Simulation summary

formula & functional & remark & result \\
\hline
germanium-tellurium-selenium glass (15 at.% Ge, 46 at.% Te and 39 at.% Se) & r2SCAN+rVV10 & a learned potential made the glass & harmonic c$_V$ at 500 K 0.245 kJ/(kg K); harmonic c$_V$ at 600 K 0.246 kJ/(kg K) \\
Hf$_{24.2}$Sr$_{13.6}$O$_{62.1}$ glass & r2SCAN+rVV10 & a learned potential made the glass & harmonic c$_V$ at 100 K 0.142 kJ/(kg K); harmonic c$_V$ at 150 K 0.201 kJ/(kg K); harmonic c$_V$ at 200 K 0.246 kJ/(kg K); harmonic c$_V$ at 250 K 0.279 kJ/(kg K); harmonic c$_V$ at 300 K 0.302 kJ/(kg K); harmonic c$_V$ at 400 K 0.332 kJ/(kg K) \\
In$_{26.5}$Zn$_{16.9}$O$_{56.6}$ glass & r2SCAN+rVV10 & a learned potential made the glass & harmonic c$_V$ at 100 K 0.185 kJ/(kg K); harmonic c$_V$ at 150 K 0.265 kJ/(kg K); harmonic c$_V$ at 200 K 0.325 kJ/(kg K); harmonic c$_V$ at 250 K 0.367 kJ/(kg K); harmonic c$_V$ at 300 K 0.397 kJ/(kg K); harmonic c$_V$ at 400 K 0.433 kJ/(kg K) \\
silicon-tellurium glass (46 at.% Si and 54 at.% Te) & r2SCAN+rVV10 & a learned potential made the glass & harmonic c$_V$ at 100 K 0.180 kJ/(kg K); harmonic c$_V$ at 150 K 0.222 kJ/(kg K); harmonic c$_V$ at 200 K 0.248 kJ/(kg K); harmonic c$_V$ at 250 K 0.264 kJ/(kg K); harmonic c$_V$ at 300 K 0.275 kJ/(kg K); harmonic c$_V$ at 400 K 0.287 kJ/(kg K) \\
In$_{19.1}$Zn$_{12.2}$Zr$_{9.3}$O$_{59.4}$ glass & r2SCAN+rVV10 & a learned potential made the glass & harmonic c$_V$ at 500 K 0.475 kJ/(kg K); harmonic c$_V$ at 600 K 0.488 kJ/(kg K) \\
W$_3$B$_2$ glass & r2SCAN & a learned potential made the glass & harmonic c$_V$ at 100 K 0.0975 kJ/(kg K); harmonic c$_V$ at 150 K 0.127 kJ/(kg K); harmonic c$_V$ at 200 K 0.148 kJ/(kg K); harmonic c$_V$ at 250 K 0.164 kJ/(kg K); harmonic c$_V$ at 300 K 0.175 kJ/(kg K); harmonic c$_V$ at 400 K 0.190 kJ/(kg K) \\
non-crystalline cobalt-zirconium-molybdenum (74 at.% Co, 19 at.% Zr and 7 at.% Mo) & r2SCAN & a learned potential made the glass & harmonic c$_V$ at 100 K 0.223 kJ/(kg K); harmonic c$_V$ at 150 K 0.288 kJ/(kg K); harmonic c$_V$ at 200 K 0.319 kJ/(kg K); harmonic c$_V$ at 250 K 0.335 kJ/(kg K); harmonic c$_V$ at 300 K 0.345 kJ/(kg K); harmonic c$_V$ at 400 K 0.355 kJ/(kg K) \\
Al$_{21}$Si$_{12.7}$Y$_{3.7}$O$_{62.5}$ glass & r2SCAN+rVV10 & a learned potential made the glass & harmonic c$_V$ at 100 K 0.232 kJ/(kg K); harmonic c$_V$ at 150 K 0.382 kJ/(kg K); harmonic c$_V$ at 200 K 0.511 kJ/(kg K); harmonic c$_V$ at 250 K 0.617 kJ/(kg K); harmonic c$_V$ at 300 K 0.703 kJ/(kg K); harmonic c$_V$ at 400 K 0.826 kJ/(kg K) \\
Zn$_{38}$Mg$_{12}$O$_{50}$ glass & r2SCAN+rVV10 & a learned potential made the glass & harmonic c$_V$ at 100 K 0.248 kJ/(kg K); harmonic c$_V$ at 150 K 0.360 kJ/(kg K); harmonic c$_V$ at 200 K 0.447 kJ/(kg K); harmonic c$_V$ at 250 K 0.509 kJ/(kg K); harmonic c$_V$ at 300 K 0.553 kJ/(kg K); harmonic c$_V$ at 400 K 0.607 kJ/(kg K) \\
Si$_{30.3}$La$_{5.7}$Zr$_{1.9}$O$_{40.4}$N$_{21.7}$ glass & r2SCAN+rVV10 & a learned potential made the glass & harmonic c$_V$ at 500 K 0.723 kJ/(kg K); harmonic c$_V$ at 600 K 0.768 kJ/(kg K) \\
Hf$_{16.2}$W$_{8.5}$Ge$_{3.7}$Ti$_{2.1}$O$_{69.5}$ glass & r2SCAN+rVV10 & a learned potential made the glass; the cells have voids & harmonic c$_V$ at 100 K 0.135 kJ/(kg K); harmonic c$_V$ at 150 K 0.197 kJ/(kg K); harmonic c$_V$ at 200 K 0.245 kJ/(kg K); harmonic c$_V$ at 250 K 0.282 kJ/(kg K); harmonic c$_V$ at 300 K 0.309 kJ/(kg K); harmonic c$_V$ at 400 K 0.347 kJ/(kg K) \\
Si$_{30.7}$B$_{8.7}$O$_{33.4}$N$_{27.3}$ glass & r2SCAN+rVV10 & a learned potential made the glass; the cells have voids & harmonic c$_V$ at 500 K 1.01 kJ/(kg K); harmonic c$_V$ at 600 K 1.09 kJ/(kg K) \\
amorphous B58Si18Y18Zn6 oxide & r2SCAN+rVV10 & a learned potential made the glass & harmonic c$_V$ at 100 K 0.258 kJ/(kg K); harmonic c$_V$ at 150 K 0.387 kJ/(kg K); harmonic c$_V$ at 200 K 0.494 kJ/(kg K); harmonic c$_V$ at 250 K 0.585 kJ/(kg K); harmonic c$_V$ at 300 K 0.662 kJ/(kg K); harmonic c$_V$ at 400 K 0.782 kJ/(kg K) \\
Si$_{29}$Ge$_{4.3}$O$_{66.7}$ glass & r2SCAN+rVV10 & a learned potential made the glass; the cells have voids & harmonic c$_V$ at 100 K 0.251 kJ/(kg K); harmonic c$_V$ at 150 K 0.390 kJ/(kg K); harmonic c$_V$ at 200 K 0.505 kJ/(kg K); harmonic c$_V$ at 250 K 0.602 kJ/(kg K); harmonic c$_V$ at 300 K 0.684 kJ/(kg K); harmonic c$_V$ at 400 K 0.810 kJ/(kg K) \\
amorphous Al55Si29Na16 oxide & r2SCAN+rVV10 & a learned potential made the glass & harmonic c$_V$ at 500 K 1.01 kJ/(kg K); harmonic c$_V$ at 600 K 1.07 kJ/(kg K) \\
Zr$_{14}$Te$_{19.3}$O$_{66.7}$ glass & r2SCAN+rVV10 & a learned potential made the glass & harmonic c$_V$ at 100 K 0.182 kJ/(kg K); harmonic c$_V$ at 150 K 0.262 kJ/(kg K); harmonic c$_V$ at 200 K 0.323 kJ/(kg K); harmonic c$_V$ at 250 K 0.367 kJ/(kg K); harmonic c$_V$ at 300 K 0.400 kJ/(kg K); harmonic c$_V$ at 400 K 0.442 kJ/(kg K) \\
Zn$_{27.5}$Ge$_{12.9}$In$_{2.6}$O$_{57.1}$ glass & r2SCAN+rVV10 & a learned potential made the glass & harmonic c$_V$ at 500 K 0.566 kJ/(kg K); harmonic c$_V$ at 600 K 0.584 kJ/(kg K) \\
antimony-tellurium-selenium glass (32 at.% Sb, 55 at.% Te and 13 at.% Se) & r2SCAN+rVV10 & a learned potential made the glass & harmonic c$_V$ at 100 K 0.175 kJ/(kg K); harmonic c$_V$ at 150 K 0.192 kJ/(kg K); harmonic c$_V$ at 200 K 0.199 kJ/(kg K); harmonic c$_V$ at 250 K 0.203 kJ/(kg K); harmonic c$_V$ at 300 K 0.204 kJ/(kg K); harmonic c$_V$ at 400 K 0.206 kJ/(kg K) \\
Si$_{27.5}$Al$_{5.3}$Na$_{2.9}$O$_{64.3}$ glass & r2SCAN+rVV10 & a learned potential made the glass; the cells have voids & harmonic c$_V$ at 100 K 0.274 kJ/(kg K); harmonic c$_V$ at 150 K 0.427 kJ/(kg K); harmonic c$_V$ at 200 K 0.555 kJ/(kg K); harmonic c$_V$ at 250 K 0.663 kJ/(kg K); harmonic c$_V$ at 300 K 0.753 kJ/(kg K); harmonic c$_V$ at 400 K 0.890 kJ/(kg K) \\
non-crystalline Ni$_4$Si & r2SCAN & a learned potential made the glass; some cells are partly ordered & harmonic c$_V$ at 100 K 0.238 kJ/(kg K); harmonic c$_V$ at 150 K 0.329 kJ/(kg K); harmonic c$_V$ at 200 K 0.380 kJ/(kg K); harmonic c$_V$ at 250 K 0.409 kJ/(kg K); harmonic c$_V$ at 300 K 0.427 kJ/(kg K); harmonic c$_V$ at 400 K 0.447 kJ/(kg K) \\
silver-germanium-antimony-selenium glass (7 at.% Ag, 7 at.% Ge, 25 at.% Sb and 61 at.% Se) & r2SCAN+rVV10 & a learned potential made the glass & harmonic c$_V$ at 500 K 0.270 kJ/(kg K); harmonic c$_V$ at 600 K 0.271 kJ/(kg K) \\
non-crystalline Nb$_7$Ge$_3$ & r2SCAN & a learned potential made the glass & harmonic c$_V$ at 500 K 0.281 kJ/(kg K); harmonic c$_V$ at 600 K 0.283 kJ/(kg K) \\